First-principles data

Q: What does r²SCAN+U give for iron orthotantalate (Pbcn, #60)?
A: The distance to the next valence band of its spin is 0.00 eV.

Q: What does r²SCAN+rVV10 give for NaAgPuCl5 (C2/c, #15)?
A: The distance to the next valence band of its spin is 0.00 eV and the distance to the valence top of the other spin is 1.49 eV.

Task: estimate the r²SCAN+U+rVV10 result for Fr2WI6 (Fm-3m, #225).
Answer: distance to the next valence band of its spin 0.00 eV

Q: What does r²SCAN+U give for CaIn2CrF6 (Pmmn, #59)?
A: The distance to the next valence band of its spin is 0.00 eV.

Q: What does DFT (r2SCAN) give for Ca2MgIrO6 (C2/m)?
A: The distance to the next valence band of its spin is 0.25 eV.

Q: What does r²SCAN+U give for Li3Ni(AsO4)(CO3) (P21/m, #11)?
A: The distance to the next valence band of its spin is 0.00 eV.

Q: What does DFT (r2SCAN) give for Ba8Cr3N8 (C2/m, #12)?
A: The distance to the next valence band of its spin is 0.19 eV.

Q: What does r²SCAN+U give for NiTa2Te2O10 (P-1, #2)?
A: The distance to the next valence band of its spin is 0.05 eV.

Task: estimate the DFT (r2SCAN) result for strontium mononitride (C2/m, #12).
Answer: distance to the next valence band of its spin 0.04 eV

Task: estimate the r²SCAN+U result for Ce3AmZr4O14 (R-3m, #166).
Answer: distance to the next valence band of its spin 0.00 eV and distance to the valence top of the other spin 2.64 eV

Q: What does r²SCAN+U give for NiU3O10 (P-1)?
A: The distance to the next valence band of its spin is 0.00 eV.

Q: What does r²SCAN+U give for Na3Tl2NiO6 (C2/m, #12)?
A: The distance to the next valence band of its spin is 0.31 eV.